DFT results

[r²SCAN+rVV10] fluorite CaF2(111) on a cubic CoSi2(111) substrate (remark: an idealized interface; this method failed its lab check): inverse interface capacitance with frozen ions = 0.3 m²/F, added equivalent oxide thickness with frozen ions = 0.1 Å